Simulation summary

Pd(111)/Si-ended Ti3SiC2(0001) by r2SCAN+rVV10 (remark: this method failed its lab check) => interfacial cleavage energy 4.85 J/m^2, work of adhesion W_ad (at most 2γ_metal) 3.78 J/m^2, angle of contact 0 deg
Cmcm Sr3Sn2O7(100) on Pa-3 PtAs2(110) by r2SCAN+rVV10 => work of separation (WoS) 0.68 J/m^2, shortest interatomic distance across the interface 1.86 angstrom, interfacial dipole shift -2.43 eV
VN(100)/CaSe(100) stack by r2SCAN+rVV10 (remark: this method failed a lab check: work of separation) => work of separation (WoS) 0.609 J/m^2
BaF2(111)/Mg3Sb2(0001) stack, coincidence cell 2 by r2SCAN+rVV10 => work of separation (WoS) 0.826 J/m^2, shortest interatomic distance across the interface 1.92 angstrom, interfacial dipole shift -1.32 eV
CuZn(110) on Si-ended CoSi(111) (FeSi structure) by r2SCAN+rVV10 => interfacial cleavage energy 3.13 J/m^2, work of adhesion W_ad (at most 2γ_metal) 3.13 J/m^2, angle of contact 20 deg, equilibrium interface separation d_eq 1.24 angstrom
R-3m PdCoO2(01-12) on Cmcm Pd3Te2(110) by r2SCAN+rVV10 => work of separation (WoS) 1.26 J/m^2, shortest interatomic distance across the interface 2.12 angstrom, work function of PdCoO2 minus that of Pd3Te2 0.05 eV
Zr2InN(0001)/bcc W(111) stack by r2SCAN+rVV10 => work of separation (WoS) 4.09 J/m^2, shortest interatomic distance across the interface 2.62 angstrom, work function of Zr2InN minus that of W 0.383 eV
Pmmn Ag3Sn(001) on I-42d AgAlTe2(110) by r2SCAN+rVV10 (remark: this method failed a lab check: work of separation) => work of separation (WoS) 0.663 J/m^2
AlAs(110)/InGaO3(11-20) stack by r2SCAN+rVV10 => work of separation (WoS) 1.74 J/m^2, shortest interatomic distance across the interface 1.72 angstrom, interfacial dipole shift 1.39 eV
Cu2GeSe3(010)/TiNb3O6(10-11) stack by r2SCAN+rVV10 => work of separation (WoS) 0.90 J/m^2, shortest interatomic distance across the interface 1.86 angstrom, interfacial dipole shift 0.89 eV
MoSi2(001)/Cu2ZnSnSe4(100) stack by r2SCAN+rVV10 (remark: this method failed a lab check: work of separation) => work of separation (WoS) 1.37 J/m^2
Lu(10-10)/LiCl(100) stack by r2SCAN+rVV10 (remark: this method failed a lab check: work of separation) => work of separation (WoS) 0.561 J/m^2